Calculated properties

r2SCAN meta-GGA gives CdCo2Sc3 in P4/mmm a total magnetic moment per atom of 0.00 μ_B/atom.
r2SCAN meta-GGA gives CuLi2P2O7 in C2/c a total magnetic moment per atom of 0.00 μ_B/atom.
r2SCAN meta-GGA predicts that Pu3InK4O12 in I4/mmm has a total magnetic moment per atom of 0.00 μ_B/atom.
DFT-LDA predicts that BiU2N2 in I4/mmm (+2.4% (001) biaxial strain, out-of-plane dimension fixed) has a total magnetic moment per atom of 0.60 μ_B/atom.
r²SCAN+rVV10 predicts that Nb8PtS20 in C2/m has a total magnetic moment per atom of 0.00 μ_B/atom.
r2SCAN meta-GGA predicts that YCoGe in Pnma has a total magnetic moment per atom of 0.00 μ_B/atom.
r2SCAN meta-GGA gives FeScSrBaO6 in F-43m a total magnetic moment per atom of 0.30 μ_B/atom.
r2SCAN meta-GGA gives FeGeOTe in P4/nmm a total magnetic moment per atom of 0.00 μ_B/atom.
r2SCAN meta-GGA gives SnAgLa2 in P4/mmm a total magnetic moment per atom of 0.12 μ_B/atom.
r²SCAN+U gives VCo2O5 in Cc a total magnetic moment per atom of 0.00 μ_B/atom.
HSE06 hybrid DFT predicts that La3VO6 in Cmc21 has a total magnetic moment per atom of 0.20 μ_B/atom.
r2SCAN meta-GGA gives CeBeGeH in P4/nmm a total magnetic moment per atom of 0.25 μ_B/atom.